BaGe₂RhSn [I4mm], on the lattice of BaNiSnGe2 | DFT-PBEsol | resistivity times mean free path, ρλ (along c): 16.94 10⁻¹⁶ Ω m²
CaF₈Na₂W [Pmmm] | r2SCAN+U | energy above hull: 32 meV/atom | density: 4.68 g/cm³
AgBiCsRb [Ama2] | r2SCAN+rVV10 shifted to the HSE06 gap | refractive index at 589 nm (along a): 4.13 | refractive index at 589 nm (along b): 4.65 | refractive index at 589 nm (along c): 3.49
columbite-type MgV2O6 [Pbcn] | DFT (r2SCAN) | highest phonon frequency: 959 cm-1 | mean phonon frequency: 420 cm-1 | Debye temperature of the mean phonon frequency: 806 K | widest phonon gap: 0 cm-1 | zero point energy: 78.1 meV/atom | isochoric specific heat at 298 K: 0.719 J/(g K)